r2SCAN shifted to the HSE06 gap predicts that Cs2Cu2CrS4 [P4_2/mcm, #132] has a refractive index at long wavelengths of 2.42, an electronic permittivity of 5.88, a refractive index at 589 nm of 2.41, a birefringence at long wavelengths of 0.331, a birefringence at 589 nm of 0.092 and an onset of direct absorption at 1 per μm of 1.82 eV.

r2SCAN+rVV10 shifted to the HSE06 gap predicts that Cs4SiS4 [P4_2/nmc, #137] has a refractive index at long wavelengths of 1.90, an electronic permittivity of 3.61, a refractive index at 589 nm of 1.95, a birefringence at long wavelengths of 0.005, a birefringence at 589 nm of 0.004 and a Abbe number of 23.

r2SCAN shifted to the HSE06 gap predicts that InCrS2 [Cm, #8] has a refractive index at long wavelengths of 3.31, an electronic permittivity of 10.9, a refractive index at 589 nm of 4.52, a birefringence at long wavelengths of 0.312, a birefringence at 589 nm of 1.252 and an onset of direct absorption at 1 per μm of 1.82 eV.

r2SCAN+rVV10 shifted to the HSE06 gap predicts that PbTcBr6 [C2/m, #12] has a refractive index at long wavelengths of 2.23, an electronic permittivity of 4.97, a refractive index at 589 nm of 2.51, a birefringence at long wavelengths of 0.258, a birefringence at 589 nm of 0.477 and an onset of direct absorption at 1 per μm of 2.37 eV.

r2SCAN+rVV10 shifted to the HSE06 gap predicts that C11H14BrNO3S [P-1, #2] has a refractive index at long wavelengths of 1.71, an electronic permittivity of 2.92, a refractive index at 589 nm of 1.74, a birefringence at long wavelengths of 0.208, a birefringence at 589 nm of 0.238 and a Abbe number of 31.

r2SCAN+rVV10 shifted to the HSE06 gap predicts that ordered Na0.8Li0.2Br [C2/m, #12] has a refractive index at long wavelengths of 1.71, an electronic permittivity of 2.94, a refractive index at 589 nm of 1.74, a birefringence at long wavelengths of 0.000, a birefringence at 589 nm of 0.000 and a Abbe number of 37.

r2SCAN+rVV10 shifted to the HSE06 gap predicts that Tl2HfBr4F2 [C2/m, #12] has a refractive index at long wavelengths of 2.04, an electronic permittivity of 4.15, a refractive index at 589 nm of 2.10, a birefringence at long wavelengths of 0.199, a birefringence at 589 nm of 0.232 and a Abbe number of 22.

r2SCAN+U shifted to the HSE06 gap gives Cu3Mn2O8 [P-1, #2] a refractive index at long wavelengths of 2.54, an electronic permittivity of 6.45, a refractive index at 589 nm of 2.84, a birefringence at long wavelengths of 0.397, a birefringence at 589 nm of 0.564 and an onset of direct absorption at 1 per μm of 2.66 eV.

r2SCAN+rVV10 shifted to the HSE06 gap predicts that Tl3CeBi3S8 [R-3m, #166] has a refractive index at long wavelengths of 3.08, an electronic permittivity of 9.46, a refractive index at 589 nm of 3.57, a birefringence at long wavelengths of 0.052, a birefringence at 589 nm of 0.080 and an onset of direct absorption at 1 per μm of 1.61 eV.

r2SCAN shifted to the HSE06 gap predicts that KLi2BO3 [Pnma, #62] has a refractive index at long wavelengths of 1.55, an electronic permittivity of 2.41, a refractive index at 589 nm of 1.56, a birefringence at long wavelengths of 0.033, a birefringence at 589 nm of 0.034 and a Abbe number of 65.

r2SCAN shifted to the HSE06 gap predicts that TaSbO4 [Cmc2_1, #36] has a refractive index at long wavelengths of 2.20, an electronic permittivity of 4.84, a refractive index at 589 nm of 2.27, a birefringence at long wavelengths of 0.025, a birefringence at 589 nm of 0.034 and a Abbe number of 23. Experiment gives TaSbO4 (stibiotantalite, Pna21) a refractive index of 2.46 (single crystal, at 589 nm, greatest principal value) and a size of the birefringence of 0.08 (single crystal, at 589 nm).

r2SCAN shifted to the HSE06 gap predicts that K3PaU2O9 [P-3m1, #164] has a refractive index at long wavelengths of 1.93, an electronic permittivity of 3.72, a refractive index at 589 nm of 1.96, a birefringence at long wavelengths of 0.000, a birefringence at 589 nm of 0.000 and a Abbe number of 38.